Task: estimate the r2SCAN result for intermetallic Ba3CuAu3 [Imm2].
Answer: energy above hull 48 meV/atom, cohesive energy 3.52 eV/atom, states at Fermi level 0.65 per eV per atom, unenhanced Sommerfeld coefficient 10.78 mJ/(mol K²), density 8.17 g/cm³ and formation energy with spin-orbit coupling -0.624 eV/atom

Q: What does r2SCAN give for Sr3ZnPdO6 (strontium zinc palladium oxide) [R-3c]?
A: The isochoric heat capacity (50 K) is 43 J/(mol K), the isochoric heat capacity (100 K) is 113 J/(mol K), the isochoric heat capacity (200 K) is 192 J/(mol K), the isochoric heat capacity (298 K) is 228 J/(mol K), the isochoric heat capacity (600 K) is 261 J/(mol K) and the isochoric heat capacity (1000 K) is 270 J/(mol K).

Task: estimate the r2SCAN result for MnCo2AlC (manganese cobalt aluminum carbide) [P4/mmm].
Answer: energy above hull 186 meV/atom, cohesive energy 4.88 eV/atom, states at Fermi level 0.53 per eV per atom, unenhanced Sommerfeld coefficient 6.30 mJ/(mol K²) and density 6.61 g/cm³

Q: What does r2SCAN give for NbS (niobium sulfide) [P-6m2]?
A: The isochoric heat capacity (50 K) is 6.4 J/(mol K), the isochoric heat capacity (100 K) is 21.2 J/(mol K), the isochoric heat capacity (200 K) is 38.0 J/(mol K), the isochoric heat capacity (298 K) is 43.8 J/(mol K), the isochoric heat capacity (600 K) is 48.2 J/(mol K) and the isochoric heat capacity (1000 K) is 49.2 J/(mol K).

Task: estimate the PBEsol result for Li3HF2 [C2/c] (remark: doubtful).
Answer: mean linear thermal expansion coefficient at 300 K 31.06 10⁻⁶/K, mean Grüneisen parameter at 300 K 1.486, heat capacity at constant pressure at 300 K 111.48 J/(mol K) and entropy at 298.15 K 88.80 J/(mol K)

Q: What does PBEsol+DMFT give for WNbO4 (tungsten niobium oxide) [I41md]?
A: The electronic heat capacity coefficient γ is 5.808 mJ/(mol K²).

Q: What does r2SCAN, harmonic, at constant volume give for intermetallic YNi2 [Fd-3m]?
A: The harmonic heat capacity at 298 K by r2SCAN is 70.8 J/(mol K).

Task: estimate the r2SCAN+rVV10 result for Hg3PaS2Cl6 [C2/m].
Answer: energy above hull 55 meV/atom, cohesive energy 3.16 eV/atom, states at Fermi level 0.27 per eV per atom, unenhanced Sommerfeld coefficient 7.6 mJ/(mol K²), density 5.58 g/cm³ and formation energy with spin-orbit coupling -1.227 eV/atom

Task: estimate the PBEsol+DMFT result for FeCoAl [P63/mmc].
Answer: electronic heat capacity coefficient γ 69.51 mJ/(mol K²)

Q: What does r2SCAN give for Sc5Ni2 [C2/c]?
A: The energy above hull is 10 meV/atom, the cohesive energy is 4.49 eV/atom, the states at Fermi level is 1.21 per eV per atom, the unenhanced Sommerfeld coefficient is 19.88 mJ/(mol K²) and the density is 4.04 g/cm³.

Q: What does PBEsol+DMFT give for intermetallic TiAuAl [P-6m2]?
A: The electronic heat capacity coefficient γ is 8.295 mJ/(mol K²).

Q: What does PBEsol+DMFT give for the (10-10) surface of Fe3Al2Ge [P63/mmc] (8.4 Å film)?
A: The electronic heat capacity coefficient γ is 130.74 mJ/(mol K²).